{"compound": "V₂SeS₃", "space_group": "C2/m", "method": "r2SCAN+rVV10", "work function W of the 2D sheet [eV]": 5.61, "M_tot (monolayer) [μB per formula unit]": 2.04, "monolayer thickness excluding van der Waals radii [Å]": 3.17, "bulk interlayer spacing [Å]": 6.06, "shortest interatomic distance between layers [Å]": 3.57}